First-principles data

zinc-blende gallium antimonide
functional: DFT (PBE)
unit cell volume (8 atoms): 239.9 Å³
volume per atom: 29.98 Å³

GaAl2BP4 [R3m, No. 160]
functional: DFT (r2SCAN)
volume of the unit cell (hexagonal axes): 439.2 Å³
number of formula units Z: 3
volume per atom: 18.30 Å³

hexagonal GST124
functional: rVV10
volume of the unit cell (hexagonal axes, 21 atoms): 682.5 Å³

barium antimonate (BaSb2O6) [P-31m, No. 162]
functional: DFT (PBE)
unit cell volume (Z = 1): 147.0 Å³

WAlO4 [P21/c, No. 14]
functional: DFT (r2SCAN)
cell volume V: 121.7 Å³
number of formula units Z: 2

Hf8ON2 [C2/m, No. 12]
functional: DFT (r2SCAN)
volume of the unit cell: 368.3 Å³
number of atoms in the cell: 22
volume per atom: 16.74 Å³

Mg2ZnO3 [I4/mmm, No. 139]
functional: MACE-MPA-0 (machine-learned potential)
unit cell volume: 118.1 Å³
number of atoms in the cell: 12

LuPtAl [Pnma]
functional: DFT (r2SCAN)
cell volume V: 224.5 Å³
number of formula units Z: 4